Computed values

## Li2TaNbO6 in R-3, no. 148
GGA-PBE results
cell volume (hexagonal axes): 325.4 Å³
number of formula units Z: 3
volume per atom: 10.85 Å³

## In2S3 in Cc, no. 9
r²SCAN results
unit cell volume: 527.8 Å³
number of formula units Z: 4

## α-PbO2-type TiO2
SevenNet-0 (machine-learned potential) results
cell volume V: 126.0 Å³
number of atoms in the cell: 12

## Ga5AlN6 in P31m, no. 157
GGA-PBE results
unit cell volume: 138.8 Å³
number of formula units Z: 1

## Al32Sn15Te16Se in P-4
HSEsol results
volume of the conventional unit cell: 1883 Å³
number of atoms in the cell: 64

## Na2PtAs2 in P21/c, no. 14
r²SCAN results
cell volume (10 atoms): 200.0 Å³

## K4BaF6 in C2/m, no. 12
HSE results
volume of the conventional unit cell: 485.1 Å³
number of atoms in the cell: 22

## BaCuNpS3 in Cmcm, no. 63
r²SCAN results
unit cell volume (24 atoms): 581.0 Å³
volume per atom: 24.21 Å³

## Ba2CPNBr2 in Cm, no. 8
DFT-LDA results
volume of the unit cell (Z = 2): 394.8 Å³
volume per atom: 28.20 Å³

## CdZn7S8 in P3m1, no. 156
r²SCAN results
cell volume: 324.0 Å³
number of atoms in the cell: 16

## C10H8N4O14SYb2 in C2/c, no. 15
r2SCAN+rVV10 results
unit-cell volume (Z = 4): 1661 Å³

## TiCo2CuAlGa in Amm2
GGA-PBEsol results
unit cell volume (12 atoms): 146.9 Å³

## ScIr4Ga3 in P4/mmm, no. 123
r²SCAN results
unit cell volume (8 atoms): 115.5 Å³

## AuSbO in C2/c
r2SCAN+rVV10 results
volume of the unit cell (24 atoms): 448.3 Å³
volume per atom: 18.68 Å³

## RbCo2F7 in I41/amd, no. 141
r2SCAN+U results
unit-cell volume (40 atoms): 554.4 Å³

## Cs2PaF7 in Pmmn
r2SCAN+rVV10 results
cell volume (Z = 2): 436.4 Å³
volume per atom: 21.82 Å³

## Zr2Ti3O5 in C2/m, no. 12
MACE-MPA-0 (machine-learned potential) results
unit cell volume: 244.0 Å³
number of atoms in the cell: 20

## Ti5VRhNi in Pmm2
PET-OMat-S (machine-learned potential) results
volume of the unit cell (8 atoms): 119.9 Å³
volume per atom: 14.99 Å³

## Ti3RhCo8 in P2/m, no. 10
GGA-PBEsol results
cell volume: 135.7 Å³
number of formula units Z: 1

## MnRu2Ga in R-3m
GGA-PBEsol results
unit-cell volume (hexagonal axes): 155.0 Å³
number of atoms in the cell: 12

## ErIrSi3 in I4mm, no. 107
SevenNet-0 (machine-learned potential) results
unit-cell volume: 170.4 Å³
number of formula units Z: 2

## Ta2NbN3 in Imm2, no. 44
GGA-PBEsol results
unit cell volume: 255.6 Å³
number of atoms in the cell: 24

## ReAg in Cmmm
GGA-PBE results
unit cell volume: 65.03 Å³
number of atoms in the cell: 4
volume per atom: 16.26 Å³

## Li32Ta31MoO64 in Cm, no. 8
r²SCAN results
unit cell volume: 2429 Å³
number of atoms in the cell: 256